Computed values

| formula | symmetry | case | theory | remark | result |
|---|---|---|---|---|---|
| orthorhombic sodium calcium bismuth oxide (Na3Ca2BiO6) | No. 70 | (010) slab, terminated by O over Na3Ca2BiO4, from the bulk band edges | HSE | - | surface IP 5.93 eV |
| monoclinic SrGeS3 | No. 12 | (11-1) slab, terminated by S over S and GeS, from the bulk band edges | HSE | - | surface IP 6.49 eV |
| orthorhombic calcium lutetium oxide (CaLu2O4) | No. 62 | (001) slab, terminated by O over O and Ca, from the bulk band edges | HSE | - | surface IP 6.68 eV |
| tetragonal Ca11Si4O18S | No. 139 | (101) slab, terminated by CaS over Ca, from the bulk band edges | r²SCAN | - | surface IP 4.74 eV |
| Cu2HgSiSe4 | I-42m | (001) surface | r2SCAN+rVV10 | - | surface IP 4.99 eV |
| tetragonal CrMoO4F | No. 129 | (100) slab, terminated by O over CrMoO2F, from the bulk band edges | r2SCAN+U | - | surface IP 7.57 eV |
| Mn2SnS4 | Cmmm | (110) surface, ending in half a plane of Mn over 2 S, from the bulk band edges | HSE | - | surface IP 5.06 eV |
| orthorhombic nickel titanium oxide (NiTi2O5) | No. 63 | (110) slab, terminated by 2 O over O, from the bulk band edges | HSE | - | surface IP 7.09 eV |
| strontium sulfide (SrS3) | - | (100)-cut slab, about 13 Å thick, with Se for the outermost S | BEEF-vdW | - | IP 5.69 eV |
| GeP | - | sheet, two layers, parallel, P over P | r2SCAN+D3(BJ) | - | IP 5.68 eV |
| orthorhombic LiSb3O4Cl2 | No. 38 | (110) slab, 3.7 Å film | r²SCAN | - | surface IP 5.85 eV |
| Ruddlesden-Popper Ba2ZrO4 | No. 139 | (001) slab | r²SCAN | - | surface IP 3.90 eV |
| KWO3 | Pn-3 | (111) surface | r2SCAN+rVV10 | - | surface IP 3.52 eV |
| monoclinic Sm2OS2 | No. 14 | (001) slab, terminated by S over S and O, from the bulk band edges | r²SCAN | 4f levels left out | surface IP 6.28 eV |
| tetragonal ordered Mg0.5Cd0.5Te | No. 122 | (102) slab, terminated by MgCdTe2 over MgCdTe2, from the bulk band edges | HSE | - | surface IP 6.09 eV |
| olivine-type MgAl2S4 | - | (110) slab, terminated by AlS4 over Mg, from the bulk band edges | HSE | - | surface IP 7.88 eV |
| hexagonal calcium phosphide (CaP) | No. 189 | (11-20) slab, terminated by Ca over 2 Ca and 6 P, from the bulk band edges | HSE | The ionisation energy lies outside the usual range, so it may be wrong | surface IP 1.91 eV |
| rhombohedral titanium iron nickel antimonide (Ti2FeNiSb2) | No. 160 | (01-12) slab, terminated by 2 Ti over FeNi, from the bulk band edges | HSE | - | surface IP 4.27 eV |
| CdZnS2 | Pmc21 | (010) surface, ending in S over Zn, from the bulk band edges | r²SCAN | - | surface IP 6.44 eV |
| orthorhombic MnGeO4 | No. 65 | (110) slab, terminated by O over Mn, from the bulk band edges | HSE | - | surface IP 8.86 eV |
| monoclinic C14H24 | No. 12 | (001) slab | r2SCAN+rVV10 | - | surface IP 4.79 eV |
| InSbS3 | Pnma | (001) surface | r2SCAN+rVV10 | - | surface IP 6.18 eV |
| monoclinic CuBSeS | No. 9 | (010) slab | r²SCAN | - | surface IP 5.35 eV |
| CoAs2O6 | P-31m | (10-11) surface, ending in O over O and As, from the bulk band edges | HSE | - | surface IP 8.55 eV |